| compound | symmetry | functional | result |
|---|---|---|---|
| half-Heusler PbPtHf | #216 | LDA | unit cell volume 254.7 Å³; number of formula units Z 4 |
| hexagonal SnTa4C2As | #187 | GGA-PBEsol | unit cell volume 117.3 Å³; number of atoms in the cell 8; volume per atom 14.67 Å³ |